CaPb₂O₂Br₂ in Pnma, #62 / r2SCAN+U, scaled to measurement / r2SCAN+U-derived photon energy of Mn(II) emission: 2.16 eV